Hg3Mg3S4Te2 (P3m1)
functional: MACE-MPA-0 (machine-learned potential)
volume of the unit cell: 347.2 Å³
number of formula units Z: 1

Mg2CdSn2S5 (I4/mmm)
functional: PET-OMat-S (machine-learned potential)
unit cell volume (20 atoms): 434.0 Å³

Cu2GeO3 (Amm2)
functional: HSE06 hybrid DFT
unit-cell volume (Z = 2): 179.3 Å³

ZrRuSi (P-62m)
functional: GGA-PBEsol
unit cell volume (9 atoms): 140.2 Å³

Be2PbSnSeTe3 (Pm)
functional: BEEF-vdW
unit-cell volume: 232.4 Å³
number of formula units Z: 1

rhodium tantalum oxide RhTaO4 (P2)
functional: r2SCAN meta-GGA
unit cell volume (24 atoms): 264.7 Å³

scandium zirconium arsenide Sc7ZrAs8 (Fm-3m)
functional: r2SCAN meta-GGA
volume of the conventional unit cell: 1308 Å³
number of formula units Z: 4

Pb2HgS2I2 (C2/m)
functional: GGA-PBEsol
cell volume: 441.1 Å³
number of formula units Z: 2

CuPt-ordered InP0.5As0.5
functional: r2SCAN meta-GGA
volume of the unit cell (hexagonal axes): 325.1 Å³
number of atoms in the cell: 12
volume per atom: 27.09 Å³

silver zinc gallium oxide AgZn2GaO4 (I222)
functional: GGA-PBEsol
conventional cell volume: 201.0 Å³
number of atoms in the cell: 16

LuTaGe4 (Amm2)
functional: r2SCAN+SOC
cell volume (12 atoms): 216.0 Å³
volume per atom: 18.00 Å³

tetragonal lead monoxide
functional: rev-vdW-DF2
unit cell volume (4 atoms): 81.95 Å³
volume per atom: 20.49 Å³

galena (lead(II) sulfide) (Fm-3m)
functional: GGA-PBE
cell volume: 216.0 Å³
number of atoms in the cell: 8

Zn3Mg3S2Te4 (P1)
functional: HSE06 hybrid DFT
unit cell volume (Z = 1): 331.6 Å³

layered LCO (R-3m)
functional: PBEsol+U
unit cell volume (hexagonal axes, Z = 3): 94.01 Å³

titanium cobalt hydride TiCoH4 (I41/amd)
functional: r2SCAN meta-GGA
conventional cell volume: 155.0 Å³
number of formula units Z: 4